First-principles data

Within r²SCAN+U, AgScCr₂O₇ in C2 is found to have a field gradient Vzz (Ag) of 8.11 ×10²¹ V/m², a field gradient's asymmetry (Ag) of 0.76, a field gradient Vzz (Sc) of -1.41 ×10²¹ V/m², a field gradient's asymmetry (Sc) of 0.18, a quadrupole coupling size (Sc) of 7.50 MHz and a highest NQR line (Sc) of 1.60 MHz.
Pt₄Cu₃Ga in P4/mmm was studied in r²SCAN, where its field gradient Vzz (Ga) equals 0.07 ×10²¹ V/m², its field gradient's asymmetry (Ga) equals 0.00, its quadrupole coupling size (Ga) equals 0.306 MHz and its highest NQR line (Ga) equals 0.153 MHz.
InTi₄Se₈ in R3̄m was studied in r²SCAN+rVV10, where its field gradient Vzz (In) equals -3.24 ×10²¹ V/m², its field gradient's asymmetry (In) equals 0.00, its quadrupole coupling size (In) equals 60.5 MHz and its highest NQR line (In) equals 10.1 MHz.
YNi₅Al in Pnma was studied in r²SCAN, where its field gradient Vzz (Y) equals 2.68 ×10²¹ V/m², its field gradient's asymmetry (Y) equals 0.32, its field gradient Vzz (Al) equals 0.98 ×10²¹ V/m², its field gradient's asymmetry (Al) equals 0.39, its quadrupole coupling size (Al) equals 3.47 MHz and its highest NQR line (Al) equals 1.01 MHz.
Within r²SCAN+U+rVV10, Rb₂SrMnI₆ in R3̄ is found to have a field gradient Vzz (Rb) of 1.97 ×10²¹ V/m², a field gradient's asymmetry (Rb) of 0.00, a quadrupole coupling size (Rb) of 6.37 MHz, a highest NQR line (Rb) of 3.18 MHz, a field gradient Vzz (Sr) of 1.55 ×10²¹ V/m² and a field gradient's asymmetry (Sr) of 0.00.
SrIn3Bi3 in P21/m was studied in r²SCAN+rVV10, where its field gradient Vzz (Sr) equals -1.80 ×10²¹ V/m², its field gradient's asymmetry (Sr) equals 0.84, its quadrupole coupling size (Sr) equals 13.3 MHz and its highest NQR line (Sr) equals 2.08 MHz.
Within r²SCAN, Sc₃Cu₂In in P4/mmm is found to have a field gradient Vzz (Cu) of 1.19 ×10²¹ V/m², a field gradient's asymmetry (Cu) of 0.00, a quadrupole coupling size (Cu) of 6.35 MHz, a highest NQR line (Cu) of 3.18 MHz, a field gradient Vzz (In) of -7.17 ×10²¹ V/m² and a field gradient's asymmetry (In) of 0.00.
CaMg₂Br₆ in C2/m was studied in r²SCAN+rVV10, where its field gradient Vzz (Ca) equals -1.03 ×10²¹ V/m², its field gradient's asymmetry (Ca) equals 0.82, its quadrupole coupling size (Ca) equals 1.01 MHz, its highest NQR line (Ca) equals 0.202 MHz, its field gradient Vzz (Mg) equals 0.25 ×10²¹ V/m² and its field gradient's asymmetry (Mg) equals 0.55.
ordered AuIn₀.₅Al₀.₅ in P2₁/m was studied in r²SCAN, where its field gradient Vzz (In) equals 1.50 ×10²¹ V/m², its field gradient's asymmetry (In) equals 0.06, its quadrupole coupling size (In) equals 27.9 MHz, its highest NQR line (In) equals 4.65 MHz, its field gradient Vzz (Al) equals 1.53 ×10²¹ V/m² and its field gradient's asymmetry (Al) equals 0.82.
Within r²SCAN, DyNiGe3 in Cmmm is found to have a field gradient Vzz (Ni) of -3.45 ×10²¹ V/m², a field gradient's asymmetry (Ni) of 0.09, a quadrupole coupling size (Ni) of 13.5 MHz and a highest NQR line (Ni) of 6.77 MHz.
YNiCuAl in R3m was studied in r²SCAN, where its field gradient Vzz (Y) equals -6.04 ×10²¹ V/m², its field gradient's asymmetry (Y) equals 0.00, its field gradient Vzz (Ni) equals 5.48 ×10²¹ V/m², its field gradient's asymmetry (Ni) equals 0.00, its quadrupole coupling size (Ni) equals 21.5 MHz and its highest NQR line (Ni) equals 10.7 MHz.
Within r²SCAN, TiTaFe₂Ir₂Al₂ in P4̄m2 is found to have a field gradient Vzz (Ti) of 0.11 ×10²¹ V/m², a field gradient's asymmetry (Ti) of 0.63, a quadrupole coupling size (Ti) of 0.663 MHz, a highest NQR line (Ti) of 0.136 MHz and a field gradient Vzz (Ta) of 0.75 ×10²¹ V/m².
Within r²SCAN, SbAs₂P in P4mm is found to have a field gradient Vzz (Sb) of -8.14 ×10²¹ V/m², a field gradient's asymmetry (Sb) of 0.00, a quadrupole coupling size (Sb) of 107 MHz, a highest NQR line (Sb) of 32.1 MHz, a field gradient Vzz (P) of 1.17 ×10²¹ V/m² and a field gradient's asymmetry (P) of 0.00.
K₂TcI₂Br₄ in C2/m was studied in r²SCAN+rVV10, where its field gradient Vzz (Br) equals 31.0 ×10²¹ V/m², its field gradient's asymmetry (Br) equals 0.02, its quadrupole coupling size (Br) equals 231 MHz and its highest NQR line (Br) equals 116 MHz.
Ag3SbS3 in P21/c was studied in r²SCAN, where its field gradient Vzz (Sb) equals -25.0 ×10²¹ V/m², its field gradient's asymmetry (Sb) equals 0.27, its quadrupole coupling size (Sb) equals 329 MHz and its highest NQR line (Sb) equals 97.3 MHz.
Within r²SCAN, K₂PdHgH₆ in Fm3̄m is found to have a field gradient Vzz (K) of 0.00 ×10²¹ V/m², a field gradient Vzz (Pd) of 0.00 ×10²¹ V/m², a field gradient Vzz (Hg) of 0.00 ×10²¹ V/m², a field gradient Vzz (H) of 0.98 ×10²¹ V/m², a field gradient's asymmetry (H) of 0.00 and a quadrupole coupling size (H) of 0.068 MHz.
Within r²SCAN, AcCrPoO₆ in P3̄1c is found to have a field gradient Vzz (Po) of 8.88 ×10²¹ V/m², a field gradient's asymmetry (Po) of 0.26, a field gradient Vzz (O) of 9.70 ×10²¹ V/m², a field gradient's asymmetry (O) of 0.57, a quadrupole coupling size (O) of 6.01 MHz and a highest NQR line (O) of 1.71 MHz.
Within r²SCAN, HfNbRu₂ in P4/mmm is found to have a field gradient Vzz (Hf) of -0.92 ×10²¹ V/m², a field gradient's asymmetry (Hf) of 0.00, a quadrupole coupling size (Hf) of 74.6 MHz, a highest NQR line (Hf) of 16.0 MHz, a field gradient Vzz (Nb) of 0.47 ×10²¹ V/m² and a field gradient's asymmetry (Nb) of 0.00.
Within r²SCAN+U, Cs2SrU2O7 in I4/mmm is found to have a field gradient Vzz (Cs) of 3.21 ×10²¹ V/m², a field gradient's asymmetry (Cs) of 0.00, a quadrupole coupling size (Cs) of 0.266 MHz, a highest NQR line (Cs) of 0.057 MHz, a field gradient Vzz (Sr) of -0.57 ×10²¹ V/m² and a field gradient's asymmetry (Sr) of 0.01.
MnSn₂ in Fddd was studied in r²SCAN, where its field gradient Vzz (Mn) equals -4.68 ×10²¹ V/m², its field gradient's asymmetry (Mn) equals 0.01, its quadrupole coupling size (Mn) equals 37.4 MHz and its highest NQR line (Mn) equals 11.2 MHz.
TlGa₂NpBr₆ in P2₁/c was studied in r²SCAN+U, where its field gradient Vzz (Tl) equals 4.70 ×10²¹ V/m², its field gradient's asymmetry (Tl) equals 0.74, its field gradient Vzz (Ga) equals 2.39 ×10²¹ V/m², its field gradient's asymmetry (Ga) equals 0.58, its quadrupole coupling size (Ga) equals 9.87 MHz and its highest NQR line (Ga) equals 5.21 MHz.
V₂CoPtH in P4/mmm was studied in r²SCAN, where its field gradient Vzz (V) equals -2.22 ×10²¹ V/m², its field gradient's asymmetry (V) equals 0.59, its quadrupole coupling size (V) equals 2.79 MHz, its highest NQR line (V) equals 0.575 MHz, its field gradient Vzz (Co) equals 4.90 ×10²¹ V/m² and its field gradient's asymmetry (Co) equals 0.32.
Within r²SCAN, Ta₅MnRu₄ in P4/mmm is found to have a field gradient Vzz (Mn) of 0.66 ×10²¹ V/m², a field gradient's asymmetry (Mn) of 0.00, a quadrupole coupling size (Mn) of 5.27 MHz and a highest NQR line (Mn) of 1.58 MHz.
NaCePu₂S₄ in P2/m was studied in r²SCAN, where its field gradient Vzz (Na) equals -0.10 ×10²¹ V/m², its field gradient's asymmetry (Na) equals 0.98, its quadrupole coupling size (Na) equals 0.240 MHz and its highest NQR line (Na) equals 0.138 MHz.